Q: What does DFT-r2SCAN give for CmIr3P [I4mm]?
A: The unscreened Drude ħω_p is 3.44 eV, the lowest principal unscreened plasma frequency is 2.69 eV, the lowest plasmon excitation energy is 17.23 eV, the total solar absorptance of an opaque surface is 41 %, the T_vis of a 10 nm film is 21 % and the hyperbolic spectral bandwidth Δ(ħω) is 0.00 eV.

Q: What does MGGAC give for Heusler Co2GaMn?
A: The density of states within about 0.2 eV of the Fermi energy is 0.683 states/eV per atom, the mean carrier speed at the Fermi energy is 2.307 10⁵ m/s, the spin polarization around the Fermi energy is 8.97 % and the largest single-site spin moment (m_max) is 3.121 μB.
In experiments on it, the ordered moment is 3 μB (L21, for Mn).

Q: What does DFT-r2SCAN give for the neutral V(B) defect in zinc-blende BN (at the B-rich extreme)?
A: The unrelaxed E_form is 8.81 eV and the change in total magnetic moment is 3 μB.

Task: estimate the DFT-HSE06 result for Cs3Se4V [Pnma].
Answer: calculated smallest direct gap 2.40 eV and calculated electronic band gap Eg with SOC included 2.36 eV

Q: What does DFT-r2SCAN give for Hf3Mn8Sc [Cm]?
A: The elastic modulus c44 is 78.1 GPa, the elastic modulus c55 is 78.4 GPa, the elastic modulus c66 is 78.1 GPa, the elastic modulus c15 is 9.9 GPa, the elastic modulus c25 is -3.8 GPa and the elastic modulus c35 is -0.2 GPa.

Task: estimate the r2SCAN+U+rVV10 result for Cl6FeKRh [P312].
Answer: local magnetic moment on Fe 3.61 μB and local magnetic moment on Cl 0.03 μB

Task: estimate the DFT-r2SCAN result for BaP2TeO8 [C2/m].
Answer: bulk elastic modulus 56 GPa

Q: What does DFT-r2SCAN give for CsO8PSb2 [C2/m]?
A: The ⟨q_Bader⟩(Cs) is 0.92 e, the ⟨q_Bader⟩(Sb) is 3.15 e, the ⟨q_Bader⟩(P) is 3.90 e and the ⟨q_Bader⟩(O) is -1.39 e.

Task: estimate the r2SCAN+D3(BJ) result for As substituting for S (next to 3 Ta) in HfTaS2Te2 [P3m1] (1 in 8).
Answer: unit cell dimension a 3.665 Å, lattice constant c 12.78 Å, mean dopant–neighbour distance over the 3 closest atoms 2.558 Å and relative change in mean atomic volume 0.561 %

Task: estimate the r2SCAN with HSE06's shift result for a-Ga25Ag5Te70 (remark: a learned potential made the glass; this method failed a lab check: Tauc gap, between like materials).
Answer: calculated E_Tauc 0.732 eV

Task: estimate the r2SCAN+rVV10 result for Se3Ta2Te [P-6m2].
Answer: Se 4p PDOS per atom integrated over occupied states 4.4 and occupied Se 4p band center relative to the Fermi level -3.20 eV

Task: estimate the DFT-r2SCAN result for Al3Ca2Pt [R-3m].
Answer: interband imaginary permittivity ε″ at 0.5 eV 58, interband imaginary permittivity ε″ at 0.75 eV 39, interband imaginary permittivity ε″ at 1 eV 36, interband imaginary permittivity ε″ at 1.25 eV 32, interband imaginary permittivity ε″ at 1.5 eV 26 and interband imaginary permittivity ε″ at 2 eV 15